| Compound | Symmetry | Case | Theory | Remark | Result | observed |
|---|---|---|---|---|---|---|
| Nb2OsB2 | P4/mnc | - | r²SCAN | - | imaginary part of the interband dielectric function at 3 eV 19; imaginary part of the interband dielectric function at 5 eV 15 | - |
| Li3Pb | Fm-3m | - | r²SCAN | - | modulus of rigidity (G) 17.3 GPa; elastic modulus 42.8 GPa; Poisson's ratio 0.24; ρ_calc 5.12 g/cm³; B 27.4 GPa; universal anisotropy 4.6 | density = 5.06 g/cm³ (β-Li3Bi type, X-ray density, X-ray diffraction) |
| FeTe2O5Br | P21/c | - | r²SCAN+U+rVV10 | - | first-neighbor distance r(Te–O) 1.86 Å; first-neighbor distance r(Fe–O) 1.91 Å; first-neighbor distance r(Te–Br) 2.56 Å | - |
| MgPtAl | Pnma | - | r²SCAN | - | Bader volume averaged over Mg sites 6.0 Å^3; Bader volume averaged over Pt sites 37.0 Å^3; Bader volume averaged over Al sites 7.4 Å^3 | - |
| Sc2Se | C2/m | - | r²SCAN | - | mean atomic volume 20.8 A^3/atom | - |
| Mg4ZnCdSe6 | C2/m | - | WC | - | m_h* (harmonic average over directions) 0.693 m₀ | - |
| (11-20) B4PAs2Sb surface | R3m | 8.5 Å film | HISS+SOC | doubtful: it includes the strain energy of another functional's geometry | surface energy 1.51 J/m² | - |
| LaCeAl2O6 | R32 | - | r²SCAN+U | - | formation energy -3.70 eV per atom | - |